At the isotropic Eliashberg theory in r2SCAN level, ScCuSi (Pnma) (spin-orbit: if heavy) shows an isotropic Eliashberg T_c of 0.0 K. At the isotropic Eliashberg theory in r2SCAN level, ScRuB2 (Pnma) shows an isotropic Eliashberg T_c of 10.6 K.